Computed values

Q: What does r2SCAN+rVV10 give for SmBr$_2$F [No. 160]?
A: The V/N is 24.8 Å³ per atom.

Task: estimate the r2SCAN+rVV10 result for RbLi2TaSe4 [Ama2].
Answer: V/N 29.3 Å³ per atom

Q: What does DFT-r2SCAN give for Cs2CeF6 [P-3m1]?
A: The V/N is 20.8 Å³ per atom.

Q: What does r2SCAN+rVV10 give for Ba$_3$Al$_2$S$_6$ [No. 15]?
A: The V/N is 26.7 Å³ per atom.